At the GFN1-xTB (tight binding) level, NbS4Ti in Cmmm shows a cell volume V (12 atoms) of 223.6 Å³.

According to PBEsol+D3, Nowotny–Juza AsLiZn has a volume of the unit cell (12 atoms) of 199.2 Å³ and a volume per atom of 16.60 Å³.

At the HSE06 level, BaSrScSbO6 in I-4 shows a cell volume (Z = 2) of 268.2 Å³.

At the PBE level, LiRh in P-6m2 shows a unit cell volume (Z = 1) of 26.78 Å³.

At the SevenNet-0 (machine-learned potential) level, YAl3O6 in R3 shows a volume of the unit cell (hexagonal axes, Z = 3) of 296.6 Å³.

At the PBEsol level, CdSe2Zn in Cm shows a unit cell volume of 403.3 Å³, a number of formula units Z of 4 and a volume per atom of 25.21 Å³.

According to r2SCAN, Ge2Ir2LiSn2 in R-3m has a unit cell volume (hexagonal axes, 21 atoms) of 366.7 Å³.

According to r2SCAN+rVV10, Cu2MgIn2S5 in C2221 has a unit cell volume (40 atoms) of 849.6 Å³.

According to HSE12s, CoCu15 in P-6m2 has a volume of the unit cell (Z = 1) of 196.3 Å³ and a volume per atom of 12.27 Å³.

At the r2SCAN level, CFe2SiU in Cmcm shows a conventional cell volume (20 atoms) of 272.4 Å³.

At the HSE06 level, F5FeRb2 in P4/mmm shows a unit cell volume of 157.8 Å³ and a number of formula units Z of 1.

At the r2SCAN+rVV10 level, GeSSe3Zr in Cmc21 shows a unit cell volume (Z = 4) of 576.5 Å³ and a volume per atom of 24.02 Å³.

At the r2SCAN+rVV10 level, C14H18F6N2O2 in P-1 shows a cell volume V of 357.0 Å³, a number of formula units Z of 1 and a volume per atom of 8.500 Å³.

According to PBEsol+D3(BJ)-ATM, In2NP in P-4m2 has a conventional cell volume (4 atoms) of 78.32 Å³ and a volume per atom of 19.58 Å³.

At the PET-OMAD-S+D3(BJ) (machine-learned potential) level, HS2Ta in R3m shows a cell volume (hexagonal axes, Z = 3) of 166.5 Å³.

At the r2SCAN level, TiWRuAl in F-43m shows a cell volume of 235.2 Å³, a number of formula units Z of 4 and a volume per atom of 14.70 Å³.

At the PBE level, Li2O6SnTe in R3 shows a conventional cell volume (hexagonal axes) of 322.8 Å³ and a number of formula units Z of 3.

According to r2SCAN, InN2Zr2 in R3m has a unit-cell volume (hexagonal axes) of 461.7 Å³ and a number of atoms in the cell of 30.

According to r2SCAN+U, AgBaCuF6 in C2 has a cell volume V of 291.2 Å³ and a number of atoms in the cell of 18.

At the SOGGA level, Pt2Ta in Cmcm shows a cell volume (12 atoms) of 188.3 Å³ and a volume per atom of 15.69 Å³.

At the LDA level, AlGeLiO6Si in P2 shows a volume of the unit cell (10 atoms) of 138.4 Å³.

At the r2SCAN+rVV10 level, BiNO4 in Aem2 shows a unit-cell volume of 313.2 Å³ and a number of atoms in the cell of 24.

According to r2SCAN, As4CaCu6K2O18 in C2 has a volume of the unit cell of 840.1 Å³, a number of formula units Z of 2 and a volume per atom of 13.55 Å³.

At the r2SCAN level, MnP-type AsFe in Pnma shows a unit cell volume of 112.1 Å³ and a number of atoms in the cell of 8.

At the r2SCAN level, C2GaHf4 in P63/mmc shows a unit cell volume (14 atoms) of 227.4 Å³.

According to PET-OMat-S (machine-learned potential), AuBa2Ca in Pmmn has a unit cell volume of 362.9 Å³ and a number of atoms in the cell of 8.

At the GFN1-xTB (tight binding) level, ZB AsGa shows a unit cell volume of 192.8 Å³ and a number of atoms in the cell of 8.

At the r2SCAN+U level, Ba3Na4O15V4 in R-3m shows a cell volume V (hexagonal axes) of 1306 Å³, a number of formula units Z of 3 and a volume per atom of 16.75 Å³.

According to WC, BaPt in P63/mmc has a volume of the conventional unit cell (4 atoms) of 117.6 Å³.

At the SevenNet-l3i5 (machine-learned potential) level, BaO6Ru2Sr in Fm-3m shows a conventional cell volume of 522.4 Å³ and a number of formula units Z of 4.

At the r2SCAN+rVV10 level, C14H18Br2N2O2 in P21/c shows a unit cell volume (Z = 2) of 766.8 Å³ and a volume per atom of 10.09 Å³.

According to r2SCAN, Fe2GaY in Pmma has a conventional cell volume (8 atoms) of 137.0 Å³ and a volume per atom of 17.12 Å³.